When a manganese-on-aluminum substitution in Al4C2SeS (I-4, tetragonal) is calculated with the study of a defect (r2SCAN, against HSE06's band edges), the E_f(defect) at EF = (EV + EC)/2 for the most favorable chemical potentials is 1.65 eV. When an interstitial hydrogen atom in Mg3Te2I2 (R-3m, rhombohedral) is calculated with the study of a defect (r2SCAN+rVV10, against HSE06's band edges, with one trapped carrier's self-interaction removed), the E_f(defect) at EF = (EV + EC)/2 for the most favorable chemical potentials is 1.97 eV. We ran the study of a defect (r2SCAN, against HSE06's band edges) on an interstitial hydrogen atom in zinc-blende InP (F-43m, cubic) and found that its E_f(defect) at EF = (EV + EC)/2 for the most favorable chemical potentials is 1.74 eV. When an interstitial hydrogen atom in GaB4As5 (I-4m2, tetragonal) is calculated with the study of a defect (r2SCAN+rVV10, against HSE06's band edges), the E_f(defect) at EF = (EV + EC)/2 for the most favorable chemical potentials is 2.11 eV. We ran the study of a defect (r2SCAN+rVV10, against HSE06's band edges) on an interstitial lithium atom in CdSnAsP (I212121, orthorhombic) and found that its E_f(defect) at EF = (EV + EC)/2 for the most favorable chemical potentials is 0.15 eV and its interstitial E_f at EF = Eg/2 (elemental chemical potential) is -1.03 eV. When the oxygen vacancy in CsTlMgSnO4 (R3, rhombohedral) is calculated with the study of a defect (r2SCAN, against HSE06's band edges), the E_f(defect) at EF = (EV + EC)/2 for the most favorable chemical potentials is 1.20 eV. We ran the study of a defect (r2SCAN+rVV10, against HSE06's band edges, with one trapped carrier's self-interaction removed) on a phosphorus-on-sulfur substitution in Zn3BeS4 (P-43m, cubic) and found that its E_f(defect) at EF = (EV + EC)/2 for the most favorable chemical potentials is 0.54 eV. When a silicon-on-nitrogen substitution in CuBC4N4 (P-43m, cubic) is calculated with the study of a defect (r2SCAN, against HSE06's band edges, with one trapped carrier's self-interaction removed), the E_f(defect) at EF = (EV + EC)/2 for the most favorable chemical potentials is 7.14 eV.